First-principles data

DFT-r2SCAN gives V₃Te₄ in C2/m, No. 12 a nearest neighbours (V–Te) of 2.74 Å. r2SCAN shifted to the HSE06 gap gives Na₄CrIr₃S₈ in R3̄m, No. 166 a refractive index at long wavelengths of 2.76, an electronic permittivity of 7.60, a refractive index at 589 nm of 3.12, a birefringence at long wavelengths of 0.452, a birefringence at 589 nm of 0.558 and an onset of direct absorption at 1 per μm of 2.19 eV. r2SCAN+U gives BaVO3 in C2221 a Curie Weiss temperature of 119 K. DFT-r2SCAN gives RhPtZnAl in P4mm, No. 99 a plasma frequency of 5.33 eV, a rms Fermi velocity of 7.32 ×10⁵ m/s, a resistivity times mean free path of 14.4 ×10⁻¹⁶ Ω m², a lowest plasma frequency of 4.40 eV, a highest plasma frequency of 5.74 eV and a resistivity times mean free path along best axis of 11.9 ×10⁻¹⁶ Ω m². HSE06, on the structure from r2SCAN+U, of the electrons alone, at long wavelengths gives Na4CaFe3(PO4)4 in P-1 a refractive index of 1.664 and a birefringence of 0.023. DFT-r2SCAN predicts that LiAlS₂ in P3̄m1, No. 164 has a mean lattice thermal conductivity at 300 K of 5.760 W/(m K), a lattice thermal conductivity across the c axis at 300 K of 7.258 W/(m K), a lattice thermal conductivity along the c axis at 300 K of 2.763 W/(m K) and a mean lattice thermal conductivity at 300 K with a single isotope of each element of 5.822 W/(m K). HSE06 + SOC gives electrons in MgMo2O7 in P21 (remark: The electrons are so heavy that they may hop rather than move in bands, which the calculation assumes) a highest power factor over relaxation time (300 K) of 4.6 ×10¹⁰ W/(m K² s), a highest power factor over relaxation time (600 K) of 4.7 ×10¹⁰ W/(m K² s) and a highest power factor over relaxation time (900 K) of 4.5 ×10¹⁰ W/(m K² s). DFT-r2SCAN gives Sc₅TaN₆ in C2/m, No. 12 an elastic constant (C11) of 478 GPa, an elastic constant (C12) of 113 GPa, an elastic constant (C13) of 114 GPa, an elastic constant (C22) of 480 GPa, an elastic constant (C23) of 114 GPa and an elastic constant (C33) of 477 GPa. DFT-r2SCAN gives MoNi2Pd in P4/mmm a colour CIELAB (L*) of 84, a colour CIELAB (a*) of 0.00, a colour CIELAB (b*) of -1 and a colour CIELAB (C*) of 1. r2SCAN + SOC predicts that Rb₄PbP₂Se₈ in Ibam, No. 72 has a valence spin splitting of 0.00 meV, a valence spin splitting coefficient α of 0.00 eV Å, a conduction spin splitting of 0.00 meV and a conduction spin splitting coefficient α of 0.00 eV Å. r2SCAN shifted to the HSE06 gap gives La5MgIr3O16 in P-1 a calculated onset above band gap of 0.01 eV, an onset of direct absorption at 10 per μm of 1.29 eV, a direct absorption at 589 nm of 14 per μm and an efficiency of an ideal solar cell 0.5 μm thick by direct absorption of 32.0 %. DFT-HSE06 predicts that La₃SbO₃ in C2/m, No. 12 has a calculated least direct gap of 1.41 eV, a density of 6.31 g/cm³ and an energy above competing phases of -10 meV/atom. r2SCAN+U predicts that SrBiMn₂O₆ in Cm, No. 8 has a quadrupole coupling size (Bi) of 224 MHz, a highest NQR line (Bi) of 37.1 MHz, a field gradient Vzz (Mn) of -0.45 ×10²¹ V/m², a field gradient's asymmetry (Mn) of 0.90, a quadrupole coupling size (Mn) of 3.61 MHz and a highest NQR line (Mn) of 0.970 MHz. DFT-r2SCAN gives Ni₂S in C2/c, No. 15 a permittivity at 633 nm (ε1) of 1.8 and a permittivity at 633 nm (ε2) of 17. HSE06+D3 predicts that Au₂O₃Se₃S in P1, No. 1 has a magnetic moment of 0.00 μB per atom. DFT-PBEsol gives CuInO₂ in Pna2₁, No. 33 a calculated band gap of 0.22 eV. DFT-r2SCAN gives IrS₂ in P1̄, No. 2 a density of 7.44 g/cm³ and a cohesive energy of 4.77 eV/atom. Experiment gives IrS2 (Pnma) a density of 8.43 g/cm³ (300 K) and a cohesive energy of 4.77 eV per atom. DFT-r2SCAN gives Sc₂MnAl in P4/mmm, No. 123 a site moments (Sc) of -0.26 μB and a site moments (Mn) of 3.88 μB. PBE0 predicts that Sn_Ga–Ti_Ga in β-Ga₂O₃ in C2/m, No. 12 has a transition level above valence band (+2/+1) of 3.51 eV. the Bethe-Salpeter equation (on r2SCAN's bands) gives K₂GeTe₄ in P2₁/c, No. 14 a binding energy of the lowest singlet exciton by the Bethe-Salpeter equation of 0.421 eV, a separation of the lowest singlet from the first that isn't dark of 158 meV and a separation of the first bright exciton from the lowest singlet of 158 meV. r2SCAN with HSE06 band edges predicts that a Vac_N center in Ba₄TiN₄ in P1̄, No. 2 (site 2i at 0.08 0.64 0.14, in equilibrium with the phases into which the crystal would decompose) (remark: further charges may be stable) has a formation energy with Fermi level at valence band top (charge +2) of -0.24 eV, a formation energy with Fermi level at valence band top (charge +1) of 0.46 eV and a formation energy with Fermi level at valence band top (charge 0) of 2.12 eV. DFT-r2SCAN gives Sc₂VGaC in P4/mmm, No. 123 a log moment slope with log volume of 1.65 and a hydrostatic bulk modulus of 117 GPa. r2SCAN+rVV10 predicts that Cs₂MgZnAs₂ in Ibam, No. 72 has an electron density of states mass of 0.41 m_e, an effective density of conduction states at 300 K of 6.7e+18 per cm³, a distance to the next conduction band of 0.72 eV, a hole mass of 0.66 m_e, a hole density of states mass of 2.1 m_e and an effective density of valence states at 300 K of 7.6e+19 per cm³. DFT-r2SCAN predicts that MoPd₈ in I4/mmm, No. 139 (+0.75% biaxial strain in the (001) plane) has a strain normal to the (001) plane of -0.997 %.